Calculated properties

- triclinic C25H31O2Rh (P1): r2SCAN+rVV10 unit cell volume (59 atoms) 495.0 Å³
- monoclinic AlBPSb (Pm): SCAN unit cell volume (Z = 2) 153.8 Å³
- monoclinic ordered Ge0.75Sn0.25 (Cm): GFN1-xTB (tight binding) unit cell volume 627.7 Å³, number of atoms in the cell 24
- cubic Ag2O (silver oxide) (Fd-3m): r2SCAN unit cell volume (Z = 8) 847.4 Å³
- V3TeSe (Cmcm): r2SCAN+D3(BJ) unit cell volume (Z = 4) 357.2 Å³
- orthorhombic AgCuNiSn (Pmn21): rev-vdW-DF2 unit cell volume (8 atoms) 121.0 Å³
- tetragonal InS (indium monosulfide) (I4/mcm): PBEsol unit cell volume 382.6 Å³, number of formula units Z 8, volume per atom 23.91 Å³
- hexagonal LaCuSi (P63/mmc): PBE unit cell volume 130.9 Å³, number of atoms in the cell 6